compound & space group & method & result \\
\hline
K$_2$O$_7$Rb$_2$V$_2$ & No. 12 & r²SCAN & average Bader volume of Rb 25.5 Å^3; average Bader volume of K 19.7 Å^3; average Bader volume of V 7.7 Å^3; average Bader volume of O 18.5 Å^3 \\
Au$_2$NiPd & No. 123 & r²SCAN & average Bader volume of Ni 10.5 Å^3; average Bader volume of Pd 15.2 Å^3; average Bader volume of Au 17.4 Å^3 \\
Ge$_2$Rh$_2$Sr & No. 139 & r²SCAN & average Bader volume of Sr 17.9 Å^3; average Bader volume of Rh 19.8 Å^3; average Bader volume of Ge 19.0 Å^3 \\
IrMn$_2$S$_4$ & No. 91 & r²SCAN & average Bader volume of Mn 12.1 Å^3; average Bader volume of Ir 15.6 Å^3; average Bader volume of S 22.2 Å^3 \\
Br$_3$ITl & No. 2 & r2SCAN+rVV10 & average Bader volume of Tl 30.9 Å^3; average Bader volume of I 32.8 Å^3; average Bader volume of Br 34.9 Å^3 \\
NbTe$_8$Ti$_4$ & No. 12 & r2SCAN+rVV10 & average Bader volume of Ti 11.4 Å^3; average Bader volume of Nb 16.6 Å^3; average Bader volume of Te 34.6 Å^3 \\
AgF$_6$GaRb$_2$ & No. 225 & r²SCAN & average Bader volume of Rb 24.5 Å^3; average Bader volume of Ag 18.3 Å^3; average Bader volume of Ga 6.4 Å^3; average Bader volume of F 14.3 Å^3 \\
TlBaVS4 & P21/m & r2SCAN+rVV10 & average Bader volume of Tl 30.8 Å^3; average Bader volume of Ba 26.2 Å^3; average Bader volume of V 9.5 Å^3; average Bader volume of S 30.9 Å^3 \\
Li$_6$S$_7$Sb$_2$ & No. 12 & r²SCAN & average Bader volume of Li 3.9 Å^3; average Bader volume of Sb 16.7 Å^3; average Bader volume of S 32.2 Å^3 \\
YbCrMnP2 & I-4m2 & r²SCAN & average Bader volume of Yb 15.8 Å^3; average Bader volume of Cr 11.7 Å^3; average Bader volume of Mn 11.9 Å^3; average Bader volume of P 21.8 Å^3 \\
C16H24Cl4CuN2 & C2 & r2SCAN+rVV10 & average Bader volume of N 12.4 Å^3; average Bader volume of H 5.7 Å^3; average Bader volume of Cu 14.1 Å^3; average Bader volume of C 10.8 Å^3; average Bader volume of Cl 32.5 Å^3 \\
AlIrO$_6$Sr & No. 149 & r²SCAN & average Bader volume of Sr 17.6 Å^3; average Bader volume of Al 3.1 Å^3; average Bader volume of Ir 10.2 Å^3; average Bader volume of O 14.6 Å^3 \\
C$_{12}$H$_8$N$_2$O$_4$Se & No. 15 & r2SCAN+rVV10 & average Bader volume of C 10.6 Å^3; average Bader volume of H 5.9 Å^3; average Bader volume of O 15.4 Å^3; average Bader volume of N 7.1 Å^3; average Bader volume of Se 27.6 Å^3 \\
Pd$_2$PtZn$_8$ & No. 12 & r²SCAN & average Bader volume of Pd 17.6 Å^3; average Bader volume of Pt 19.9 Å^3; average Bader volume of Zn 12.4 Å^3 \\
Cs2Se3S2 & C2/m & r2SCAN+rVV10 & average Bader volume of Cs 39.2 Å^3; average Bader volume of Se 32.9 Å^3; average Bader volume of S 31.5 Å^3 \\
CsF$_6$Sb & No. 148 & r²SCAN & average Bader volume of Cs 35.6 Å^3; average Bader volume of Sb 8.2 Å^3; average Bader volume of F 16.8 Å^3 \\